Calculated properties

Ru2IrCuAl2 [P4/mmm] by DFT (PBEsol) -> conventional cell volume (6 atoms) 78.36 Å³, volume per atom 13.06 Å³
SnGe5N8 [R-3m] by PET-MAD-S 1.6 (machine-learned potential) -> conventional cell volume (hexagonal axes) 439.4 Å³, number of atoms in the cell 42
Hg3CdTe4 [P-43m] by AM05 -> conventional cell volume 278.6 Å³, number of formula units Z 1, volume per atom 34.82 Å³
Pb2SeTe [P3m1] by PBEsol+U -> conventional cell volume 154.6 Å³, number of formula units Z 1
Mg2TlInH6 [P4/mmm] by PET-OMat-S (machine-learned potential) -> conventional cell volume 259.6 Å³, number of formula units Z 2
chalcopyrite CdSnP2 [I-42d] by r2SCAN meta-GGA -> conventional cell volume 408.2 Å³, number of atoms in the cell 16
Na3Y2PaSe6 [C2/m] by r2SCAN+rVV10 -> conventional cell volume (24 atoms) 608.9 Å³, volume per atom 25.37 Å³
MgCdSn2P2As2 [P1] by revPBE0 -> conventional cell volume 214.6 Å³, number of atoms in the cell 8, volume per atom 26.82 Å³
Cs2LaRuO6 [Fm-3m] by WC -> conventional cell volume 637.4 Å³, number of formula units Z 4
ω-Zr by PW91 -> conventional cell volume (3 atoms) 69.14 Å³
Ta8Ru3Cd [P4/mmm] by r2SCAN+SOC -> conventional cell volume 204.8 Å³, number of formula units Z 1
GaAl2BP4 [Imm2] by GFN1-xTB (tight binding) -> conventional cell volume 310.7 Å³, number of formula units Z 2
TbOs2Si2 [I4/mmm] by r2SCAN meta-GGA -> conventional cell volume 167.0 Å³, number of atoms in the cell 10, volume per atom 16.70 Å³
NbRuIrCo [Pmmm] by HISS -> conventional cell volume (4 atoms) 53.64 Å³
RbPbSbCl6 [P312] by r2SCAN meta-GGA -> conventional cell volume (Z = 1) 321.6 Å³
BaSr3Bi2O [Immm] by DFT (PBEsol) -> conventional cell volume (14 atoms) 452.7 Å³, volume per atom 32.34 Å³